At the r2SCAN level, Pd2Si5GeP4 in P1 (-4.5% uniaxial strain along [010], other dimensions held) shows a strain energy of 27.38 meV/atom and a uniaxial normal stress (compression negative) of -11.63 GPa.

According to PET-MAD-S 1.6 (machine-learned potential), Sn5Ge4Si in Imm2, #44 (+0.75% shear strain between [001] and [100]) has a strain energy of 0.112 meV/atom and a shear stress τ of 0.209 GPa.

According to BEEF-vdW, CdZn2O3 in P3m1, #156 (+2.25% biaxial strain in the (10-10) plane) has a strain energy of 6.644 meV/atom and a ⟨σ∥⟩ (tension positive) of 3.502 GPa.

According to PBEsol, FeCo8 in I4/mmm, #139 (+1.6% uniaxial strain along [100], other dimensions held) (remark: doubtful) has a strain energy of 3.057 meV/atom.